DFT results

| Formula | Symmetry | Theory | Result |
|---|---|---|---|
| Sr2Cu5F14 | C2/c | r²SCAN+U | maximum spin moment within an atomic sphere 0.80 μ_B; stabilization energy of the best altermagnetic state over the best competing magnetic state -2.0 meV per magnetic atom |
| Fe2Rh6Pd | C2/m | r²SCAN | maximum spin moment within an atomic sphere 3.36 μ_B |
| V4MnSi3 | I4/mcm | r²SCAN | maximum spin moment within an atomic sphere 2.45 μ_B |